* aluminum (Al), vacancy-mediated vanadium diffusion on the aluminum sublattice: r²SCAN migration barrier (in all three dimensions) 1.81 eV, top of the highest hop in which the guest moves 1.81 eV, activation energy of diffusion 2.52 eV, vacancy formation energy 0.79 eV, solute-vacancy binding energy (positive if they attract) 0.08 eV; vs experimental value: Al (phase not stated): activation energy of diffusion = 303 kJ/mol, or 3.14 eV (for V, 751 to 892 K, radiotracer)
* HfRb3S3 (space group C2/m, #12): r²SCAN+rVV10 shifted to the HSE06 gap refractive index at 589 nm (at 15° from a) 1.44, refractive index at 589 nm (along b) 2.03, refractive index at 589 nm (at 27° from c) 2.35